Calculated properties

Fe13Co3 (P4/mmm) was studied in r2SCAN, where its net magnetization equals 2.48 Bohr magnetons per atom. Within r²SCAN+U+rVV10, MnGa2Br6Cl2 (C2/m) is found to have an electron effective mass perpendicular to the bc plane of 0.38 mₑ, an electron effective mass along b of 0.59 mₑ and an electron effective mass along c of 0.76 mₑ. Within r²SCAN+DMFT at 600 K with no U on the anions, paramagnetic, at long wavelengths, Ti₂VO₆ (P4₂/mnm, no. 136) (double counting: following, bands: r2scan, kelvin: 600, wavelength: 633) is found to have a static electronic refractive index (DFT+DMFT) of 2.93. Within r²SCAN+rVV10, Fm3̄m NbN (100)/Cmc2₁ BaZnF₄ (010) is found to have a closest atomic contact across the interface of 2.35 Å and an interface dipole potential of 0.831 eV. SbGa2Al2N5 (R3m) was studied in PBEsol, where its lowest zone-center optical phonon frequency (negative if imaginary) equals 27.02 1/cm. Rb₂CuMnSe₄ (Fddd, no. 70) was studied in r²SCAN+rVV10, where its electron effective mass equals 0.89 mₑ. DyOF (R-3m) was studied in PBEsol, where its volume equals 13.0 Å3/atom. The point defect Caᵢ⁰ in ordered Ba₀.₂₅Ca₀.₇₅Al₂ (Cm, no. 8) (36-atom cell) was studied in r2SCAN, where its DOS within ~0.4 eV of E_F equals 0.462 states/eV per atom. Within r2SCAN, Ta₆V₅Ru (Immm, no. 71) is found to have a volume of 15.8 Å3/atom. CaY₂Ge₄O₁₂ (Cmme, no. 67) was studied in r2SCAN, where its electron Fröhlich parameter α_e equals 2.42, its electron polaron binding energy equals 140 meV, its electron polaron effective mass equals 0.72 mₑ and its average ħω_LO equals 56 meV. Within PET-OMat-S (machine-learned potential), LaCuBi2 (P4/nmm) is found to have a formation energy of -0.52 eV/atom. Within GW (G₀W₀@r²SCAN), tantalum oxyphosphate (P4/n, no. 85) is found to have a computed smallest direct band-gap energy E_g,dir of 6.85 eV, a quasi-particle pole strength at the valence band top of 0.78, a quasiparticle weight at the conduction band minimum of 0.81, a computed band-gap energy (incl. SOC) of 6.33 eV and a computed lowest direct energy gap with spin–orbit effects of 6.83 eV. Mg₃Ag₅In (P6₃/mcm, no. 193) was studied in r2SCAN, where its real part of the relative permittivity at 633 nm equals -20 and its imaginary part of the relative permittivity at 633 nm equals 18. Within HSE06, Mg₂Zn₃CdS₂Se₄ (P1, no. 1) is found to have an average bond length from Zn to its 4 closest atoms of 2.448 Å. Within a hydrogen-like model (on r²SCAN's band mass), the point defect Hᵢ in InAlO₃ (C2/m, no. 12) (remark: a hydrogen-like estimate) is found to have a donor level below the CBM of 0.06 eV and a deepest defect transition level, from the nearer of the VBM and CBM of 0.06 eV. BaHBrCl (Pm, no. 6) (at 4 GPa) was studied in HISS+SOC (remark: without LO-TO splitting), where its maximum zone-center phonon frequency (no LO-TO splitting) equals 4471 1/cm.